Simulation summary

orthorhombic RhNi14Mo [Amm2, orthorhombic]; DFT-r2SCAN; Mo magnetic moment: -0.07 Bohr magnetons; Rh magnetic moment: 0.33 Bohr magnetons
trigonal VTiHgI6 [P312, trigonal]; r2SCAN+U+rVV10; Ti magnetic moment: 0.18 Bohr magnetons; V magnetic moment: 2.64 Bohr magnetons
monoclinic CrCu3Rb2F12 [C2/m, monoclinic]; r2SCAN+U; Cr magnetic moment: 1.64 Bohr magnetons
Eu2Pt2In [C2/c]; DFT-r2SCAN; Eu magnetic moment: 6.79 Bohr magnetons; Pt magnetic moment: -0.05 Bohr magnetons
tetragonal Ir4Co3Fe [I4/mmm, tetragonal]; DFT-r2SCAN; Fe magnetic moment: -3.10 Bohr magnetons; Ir magnetic moment: 0.18 Bohr magnetons
Li2AgPuCl6 [R3]; r2SCAN+U; Pu magnetic moment: 4.71 Bohr magnetons
monoclinic TiMn2Na2Te6 [C2/m, monoclinic]; r2SCAN+rVV10; Mn magnetic moment: 4.08 Bohr magnetons; Ti magnetic moment: 0.34 Bohr magnetons
Y4CBi2 [I4/mmm]; r2SCAN+rVV10; C magnetic moment: -0.05 Bohr magnetons
rhombohedral Co2CrTi3P6O24 [R3, rhombohedral]; r2SCAN+U; Cr magnetic moment: 2.40 Bohr magnetons
rhombohedral Pu3NpK3Se8 [R-3m, rhombohedral]; r2SCAN+rVV10; Np magnetic moment: 3.13 Bohr magnetons; Pu magnetic moment: 4.82 Bohr magnetons
rhombohedral RhNi3Rb2F12 [R-3m, rhombohedral]; r2SCAN+U; Ni magnetic moment: 1.63 Bohr magnetons; Rh magnetic moment: -0.24 Bohr magnetons
trigonal Cd2CuCs3Cl9 [P-3m1, trigonal]; r2SCAN+rVV10; Cu magnetic moment: 0.56 Bohr magnetons